{"formula": "trigonal Cu4Ni7Co", "sg": "P-3m1", "xc": "r²SCAN", "electric field gradient Vzz at Co [×10²¹ V/m²]": 2.77, "(Vxx − Vyy)/Vzz at the Co site": 0.00, "size of the Co NMR quadrupolar coupling CQ [MHz]": 28.1, "highest zero-field quadrupole resonance frequency of the Co nuclei [MHz]": 6.02}
{"formula": "tetragonal RhMo", "sg": "P4/mmm", "xc": "r²SCAN", "electric field gradient Vzz at Mo [×10²¹ V/m²]": 1.22, "(Vxx − Vyy)/Vzz at the Mo site": 0.00, "size of the Mo NMR quadrupolar coupling CQ [MHz]": 0.649, "highest zero-field quadrupole resonance frequency of the Mo nuclei [MHz]": 0.195, "electric field gradient Vzz at Rh [×10²¹ V/m²]": 0.57, "(Vxx − Vyy)/Vzz at the Rh site": 0.00}
{"formula": "rhombohedral BaHgSe2O6", "sg": "R-3", "xc": "r²SCAN", "electric field gradient Vzz at O [×10²¹ V/m²]": 12.4, "(Vxx − Vyy)/Vzz at the O site": 0.39, "size of the O NMR quadrupolar coupling CQ [MHz]": 7.70, "highest zero-field quadrupole resonance frequency of the O nuclei [MHz]": 2.25}
{"formula": "tetragonal Ga2InRh2", "sg": "P4/mbm", "xc": "r²SCAN", "electric field gradient Vzz at Ga [×10²¹ V/m²]": -5.78, "(Vxx − Vyy)/Vzz at the Ga site": 0.47, "size of the Ga NMR quadrupolar coupling CQ [MHz]": 23.9, "highest zero-field quadrupole resonance frequency of the Ga nuclei [MHz]": 12.4}
{"formula": "monoclinic ZnAu3Ca6", "sg": "P2_1/m", "xc": "r²SCAN", "electric field gradient Vzz at Zn [×10²¹ V/m²]": -0.44, "size of the Zn NMR quadrupolar coupling CQ [MHz]": 1.31, "highest zero-field quadrupole resonance frequency of the Zn nuclei [MHz]": 0.393}
{"formula": "orthorhombic Cs2C3HO3N3·2H2O", "sg": "Imm2", "xc": "r²SCAN", "electric field gradient Vzz at Cs [×10²¹ V/m²]": 2.88, "(Vxx − Vyy)/Vzz at the Cs site": 0.52, "size of the Cs NMR quadrupolar coupling CQ [MHz]": 0.239, "highest zero-field quadrupole resonance frequency of the Cs nuclei [MHz]": 0.050}
{"formula": "monoclinic InSc6As2Se3", "sg": "C2/m", "xc": "r²SCAN", "electric field gradient Vzz at In [×10²¹ V/m²]": 11.4, "(Vxx − Vyy)/Vzz at the In site": 0.41, "size of the In NMR quadrupolar coupling CQ [MHz]": 213, "highest zero-field quadrupole resonance frequency of the In nuclei [MHz]": 35.0, "electric field gradient Vzz at As [×10²¹ V/m²]": 0.76, "(Vxx − Vyy)/Vzz at the As site": 0.87}
{"formula": "Cs2GeS4", "sg": "C2/m", "xc": "r2SCAN+rVV10", "electric field gradient Vzz at Ge [×10²¹ V/m²]": -10.7, "(Vxx − Vyy)/Vzz at the Ge site": 0.35, "size of the Ge NMR quadrupolar coupling CQ [MHz]": 50.9, "highest zero-field quadrupole resonance frequency of the Ge nuclei [MHz]": 8.41}
{"formula": "triclinic NiAg2TeO6", "sg": "P-1", "xc": "r2SCAN+U", "electric field gradient Vzz at Ni [×10²¹ V/m²]": -6.19, "(Vxx − Vyy)/Vzz at the Ni site": 0.49, "size of the Ni NMR quadrupolar coupling CQ [MHz]": 24.3, "highest zero-field quadrupole resonance frequency of the Ni nuclei [MHz]": 12.6, "electric field gradient Vzz at Te [×10²¹ V/m²]": 3.50, "(Vxx − Vyy)/Vzz at the Te site": 0.49}
{"formula": "orthorhombic Au2PtHf", "sg": "Pmmn", "xc": "r²SCAN", "electric field gradient Vzz at Hf [×10²¹ V/m²]": -6.01, "(Vxx − Vyy)/Vzz at the Hf site": 0.81, "size of the Hf NMR quadrupolar coupling CQ [MHz]": 490, "highest zero-field quadrupole resonance frequency of the Hf nuclei [MHz]": 97.7}
{"formula": "orthorhombic Ac2KI7", "sg": "Cmmm", "xc": "r2SCAN+rVV10", "electric field gradient Vzz at K [×10²¹ V/m²]": 0.36, "(Vxx − Vyy)/Vzz at the K site": 0.80, "size of the K NMR quadrupolar coupling CQ [MHz]": 0.531, "highest zero-field quadrupole resonance frequency of the K nuclei [MHz]": 0.293, "electric field gradient Vzz at Ac [×10²¹ V/m²]": 7.80, "(Vxx − Vyy)/Vzz at the Ac site": 0.76}
{"formula": "orthorhombic LuK3Si3O9", "sg": "Pmn2_1", "xc": "r²SCAN", "electric field gradient Vzz at Lu [×10²¹ V/m²]": 6.41, "(Vxx − Vyy)/Vzz at the Lu site": 0.95, "size of the Lu NMR quadrupolar coupling CQ [MHz]": 541, "highest zero-field quadrupole resonance frequency of the Lu nuclei [MHz]": 105}
{"formula": "orthorhombic CH3N5OZn", "sg": "Pbcm", "xc": "r2SCAN+rVV10", "electric field gradient Vzz at O [×10²¹ V/m²]": -12.4, "(Vxx − Vyy)/Vzz at the O site": 0.92, "size of the O NMR quadrupolar coupling CQ [MHz]": 7.69, "highest zero-field quadrupole resonance frequency of the O nuclei [MHz]": 2.06}
{"formula": "orthorhombic Ga6Ir5Co", "sg": "Cmmm", "xc": "r²SCAN", "electric field gradient Vzz at Co [×10²¹ V/m²]": -0.58, "(Vxx − Vyy)/Vzz at the Co site": 0.83, "size of the Co NMR quadrupolar coupling CQ [MHz]": 5.89, "highest zero-field quadrupole resonance frequency of the Co nuclei [MHz]": 1.17}
{"formula": "cubic NiK2Cl6", "sg": "Fm-3m", "xc": "r2SCAN+U+rVV10", "electric field gradient Vzz at K [×10²¹ V/m²]": 0.00, "electric field gradient Vzz at Ni [×10²¹ V/m²]": 0.00, "electric field gradient Vzz at Cl [×10²¹ V/m²]": 26.7, "(Vxx − Vyy)/Vzz at the Cl site": 0.00, "size of the Cl NMR quadrupolar coupling CQ [MHz]": 52.7, "highest zero-field quadrupole resonance frequency of the Cl nuclei [MHz]": 26.3}
{"formula": "hexagonal AlCoY3S7", "sg": "P6_3", "xc": "r²SCAN", "electric field gradient Vzz at Y [×10²¹ V/m²]": -5.66, "(Vxx − Vyy)/Vzz at the Y site": 0.22, "electric field gradient Vzz at Co [×10²¹ V/m²]": 11.3, "(Vxx − Vyy)/Vzz at the Co site": 0.00, "size of the Co NMR quadrupolar coupling CQ [MHz]": 115, "highest zero-field quadrupole resonance frequency of the Co nuclei [MHz]": 24.6}
{"formula": "rhombohedral Ni8CoSc3", "sg": "R3m", "xc": "r²SCAN", "electric field gradient Vzz at Co [×10²¹ V/m²]": 0.30, "(Vxx − Vyy)/Vzz at the Co site": 0.00, "size of the Co NMR quadrupolar coupling CQ [MHz]": 3.01, "highest zero-field quadrupole resonance frequency of the Co nuclei [MHz]": 0.644}
{"formula": "rhombohedral Al2CuZr", "sg": "R-3m", "xc": "r²SCAN", "electric field gradient Vzz at Al [×10²¹ V/m²]": 0.60, "(Vxx − Vyy)/Vzz at the Al site": 0.95, "size of the Al NMR quadrupolar coupling CQ [MHz]": 2.14, "highest zero-field quadrupole resonance frequency of the Al nuclei [MHz]": 0.572}
{"formula": "monoclinic MoSrO3", "sg": "C2/m", "xc": "r2SCAN+U", "electric field gradient Vzz at Sr [×10²¹ V/m²]": -3.97, "(Vxx − Vyy)/Vzz at the Sr site": 0.66, "size of the Sr NMR quadrupolar coupling CQ [MHz]": 29.3, "highest zero-field quadrupole resonance frequency of the Sr nuclei [MHz]": 4.70, "electric field gradient Vzz at Mo [×10²¹ V/m²]": -10.8, "(Vxx − Vyy)/Vzz at the Mo site": 0.48}
{"formula": "K2TlInSe4", "sg": "I-4", "xc": "r2SCAN+rVV10", "electric field gradient Vzz at Tl [×10²¹ V/m²]": 21.0, "(Vxx − Vyy)/Vzz at the Tl site": 0.00, "electric field gradient Vzz at In [×10²¹ V/m²]": 10.8, "(Vxx − Vyy)/Vzz at the In site": 0.00, "size of the In NMR quadrupolar coupling CQ [MHz]": 202, "highest zero-field quadrupole resonance frequency of the In nuclei [MHz]": 33.7}
{"formula": "monoclinic IrRh2CoO8", "sg": "P2/m", "xc": "r2SCAN+U", "electric field gradient Vzz at Rh [×10²¹ V/m²]": -8.09, "(Vxx − Vyy)/Vzz at the Rh site": 0.07}
{"formula": "Zr2NbIr9", "sg": "P4/mmm", "xc": "r²SCAN", "electric field gradient Vzz at Zr [×10²¹ V/m²]": 0.40, "(Vxx − Vyy)/Vzz at the Zr site": 0.00, "size of the Zr NMR quadrupolar coupling CQ [MHz]": 1.71, "highest zero-field quadrupole resonance frequency of the Zr nuclei [MHz]": 0.513, "electric field gradient Vzz at Nb [×10²¹ V/m²]": -0.77, "(Vxx − Vyy)/Vzz at the Nb site": 0.00}
{"formula": "TmAsS", "sg": "Pnma", "xc": "r²SCAN", "electric field gradient Vzz at As [×10²¹ V/m²]": -30.1, "(Vxx − Vyy)/Vzz at the As site": 0.14, "size of the As NMR quadrupolar coupling CQ [MHz]": 227, "highest zero-field quadrupole resonance frequency of the As nuclei [MHz]": 114, "electric field gradient Vzz at S [×10²¹ V/m²]": -2.64, "(Vxx − Vyy)/Vzz at the S site": 0.12}
{"formula": "delafossite YbTlSe2", "xc": "r2SCAN+rVV10", "electric field gradient Vzz at Tl [×10²¹ V/m²]": -5.70, "(Vxx − Vyy)/Vzz at the Tl site": 0.12, "electric field gradient Vzz at Se [×10²¹ V/m²]": 10.4, "(Vxx − Vyy)/Vzz at the Se site": 0.03}
{"formula": "monoclinic V6MgO15", "sg": "Cm", "xc": "r2SCAN+U", "electric field gradient Vzz at Mg [×10²¹ V/m²]": -1.04, "(Vxx − Vyy)/Vzz at the Mg site": 0.71, "size of the Mg NMR quadrupolar coupling CQ [MHz]": 5.02, "highest zero-field quadrupole resonance frequency of the Mg nuclei [MHz]": 1.39}
{"formula": "tetragonal Ga3Ni12Cr", "sg": "P4/mmm", "xc": "r²SCAN", "electric field gradient Vzz at Cr [×10²¹ V/m²]": 1.05, "(Vxx − Vyy)/Vzz at the Cr site": 0.00, "size of the Cr NMR quadrupolar coupling CQ [MHz]": 3.82, "highest zero-field quadrupole resonance frequency of the Cr nuclei [MHz]": 1.91}
{"formula": "monoclinic PaMgSrN3", "sg": "P2_1/m", "xc": "r²SCAN", "electric field gradient Vzz at Sr [×10²¹ V/m²]": -9.00, "(Vxx − Vyy)/Vzz at the Sr site": 0.15, "size of the Sr NMR quadrupolar coupling CQ [MHz]": 66.4, "highest zero-field quadrupole resonance frequency of the Sr nuclei [MHz]": 11.0, "electric field gradient Vzz at Mg [×10²¹ V/m²]": -3.69, "(Vxx − Vyy)/Vzz at the Mg site": 0.52}
{"formula": "tetragonal AlGaLa2", "sg": "P4/mmm", "xc": "r²SCAN", "electric field gradient Vzz at La [×10²¹ V/m²]": -0.07, "(Vxx − Vyy)/Vzz at the La site": 0.00, "size of the La NMR quadrupolar coupling CQ [MHz]": 0.333, "highest zero-field quadrupole resonance frequency of the La nuclei [MHz]": 0.071, "electric field gradient Vzz at Ga [×10²¹ V/m²]": 0.10, "(Vxx − Vyy)/Vzz at the Ga site": 0.00}
{"formula": "rhombohedral La2NSe", "sg": "R3m", "xc": "r²SCAN", "electric field gradient Vzz at N [×10²¹ V/m²]": 0.27, "(Vxx − Vyy)/Vzz at the N site": 0.00, "size of the N NMR quadrupolar coupling CQ [MHz]": 0.135, "highest zero-field quadrupole resonance frequency of the N nuclei [MHz]": 0.101, "electric field gradient Vzz at Se [×10²¹ V/m²]": 3.43, "(Vxx − Vyy)/Vzz at the Se site": 0.00}
{"formula": "monoclinic AgZnS2O8", "sg": "C2/m", "xc": "r²SCAN", "electric field gradient Vzz at S [×10²¹ V/m²]": -0.30, "(Vxx − Vyy)/Vzz at the S site": 0.12, "size of the S NMR quadrupolar coupling CQ [MHz]": 0.501, "highest zero-field quadrupole resonance frequency of the S nuclei [MHz]": 0.251}
{"formula": "Nb3VRu", "sg": "C2/m", "xc": "r²SCAN", "electric field gradient Vzz at V [×10²¹ V/m²]": -0.24, "(Vxx − Vyy)/Vzz at the V site": 0.40, "size of the V NMR quadrupolar coupling CQ [MHz]": 0.305, "highest zero-field quadrupole resonance frequency of the V nuclei [MHz]": 0.064, "electric field gradient Vzz at Ru [×10²¹ V/m²]": 3.81, "(Vxx − Vyy)/Vzz at the Ru site": 0.67}
{"formula": "rhombohedral ScHCl", "sg": "R-3m", "xc": "r2SCAN+rVV10", "electric field gradient Vzz at Sc [×10²¹ V/m²]": -0.43, "(Vxx − Vyy)/Vzz at the Sc site": 0.00, "size of the Sc NMR quadrupolar coupling CQ [MHz]": 2.27, "highest zero-field quadrupole resonance frequency of the Sc nuclei [MHz]": 0.487, "electric field gradient Vzz at H [×10²¹ V/m²]": 0.10, "(Vxx − Vyy)/Vzz at the H site": 0.00}